Formula  Symmetry  Method  Result
tetragonal AsBr₂Cl₄K₂Na  I4/mmm, No. 139  DFT-HSE06  unit cell volume (Z = 2) 594.1 Å³
orthorhombic K₅NaNi₄O₈  Amm2, No. 38  r²SCAN+U  unit cell volume 566.6 Å³; number of formula units Z 2
BeCu2PbTe4  Fmm2  DFT-PBEsol  unit cell volume 864.9 Å³; number of atoms in the cell 32; volume per atom 27.03 Å³
AlB3N4  P-43m  DFT-PBE  unit cell volume 56.61 Å³; number of atoms in the cell 8; volume per atom 7.076 Å³